Within HSE06, tetragonal HfWAg (P4/nmm) is found to have a unit cell volume (Z = 2) of 107.8 Å³.

Within HISS+SOC, tetragonal Ba2SrNSb (P4/mmm) is found to have a unit cell volume (5 atoms) of 157.2 Å³ and a volume per atom of 31.45 Å³.

monoclinic La6Pd3PtGe4 (C2) was studied in HSE06, where its unit-cell volume (Z = 2) equals 713.9 Å³.

rhombohedral Hf2Zr2TiO10 (R3m) was studied in PBEsol, where its cell volume (hexagonal axes) equals 467.3 Å³ and its number of formula units Z equals 3.

ZrCuAl2 (Cmcm) was studied in r²SCAN, where its volume of the conventional unit cell equals 259.2 Å³, its number of atoms in the cell equals 16 and its volume per atom equals 16.20 Å³.

Within r²SCAN+rVV10, orthorhombic CaY3ZnInSe8 (Pmn21) is found to have a cell volume of 787.9 Å³ and a number of formula units Z of 2.

Within r²SCAN, Mg22SnTe24 (Pmm2) is found to have a unit cell volume of 1606 Å³ and a number of formula units Z of 1.

tetragonal Hf3ZrC4 (P4/mmm) was studied in PBEsol, where its unit-cell volume equals 98.78 Å³ and its number of formula units Z equals 1.

Ba4Ag8SnBiAs6 (I-42m) was studied in PBEsol, where its cell volume (40 atoms) equals 941.4 Å³.

trigonal Nb2ZrC3 (P-3m1) was studied in PBEsol, where its unit cell volume (6 atoms) equals 69.17 Å³.

monoclinic AuTaWTe5 (C2/m) was studied in r²SCAN+rVV10, where its volume of the unit cell (Z = 4) equals 882.2 Å³.

Within r²SCAN, KNa3In4Te8 (P422) is found to have a unit-cell volume of 522.4 Å³ and a number of formula units Z of 1.

Within LDA, copper is found to have a unit cell volume of 43.32 Å³, a number of atoms in the cell of 4 and a volume per atom of 10.83 Å³.

Within HSE06, trigonal Cd5Cu (P-3m1) is found to have a unit cell volume of 121.9 Å³ and a number of atoms in the cell of 6.

Within HSE06, monoclinic AgTeO3 (P21/m) is found to have a unit-cell volume of 280.8 Å³ and a number of atoms in the cell of 20.

Within PBEsol, AuAg2In (I-4m2) is found to have a unit cell volume of 142.1 Å³, a number of atoms in the cell of 8 and a volume per atom of 17.76 Å³.

Within r²SCAN, quaternary Heusler MnCoNiSn is found to have a unit cell volume (16 atoms) of 220.0 Å³.

Within PET-OMat-S (machine-learned potential), orthorhombic Zr4PbGe (Imma) is found to have a volume of the unit cell of 530.3 Å³ and a number of formula units Z of 4.

Within r²SCAN+rVV10, trigonal Cs2In6Ge3Te14 (P-3m1) is found to have a unit cell volume (Z = 1) of 941.5 Å³.

Within PET-OMat-S (machine-learned potential), Ba2AlNbO6 (Pmm2) is found to have a volume of the conventional unit cell of 133.3 Å³ and a number of formula units Z of 1.

ZrTiF6 (Fm-3m) was studied in r²SCAN+U, where its unit cell volume equals 564.2 Å³ and its number of atoms in the cell equals 32.

orthorhombic MgCoMnF6 (Cmm2) was studied in r²SCAN+U, where its unit cell volume (Z = 4) equals 428.4 Å³.

Within r²SCAN, monoclinic Pt6AsS11 (P2/m) is found to have a cell volume (36 atoms) of 686.9 Å³.

Within PBE, rhombohedral BaSc2B2O7 (R32) is found to have a volume of the unit cell (hexagonal axes, 36 atoms) of 646.6 Å³.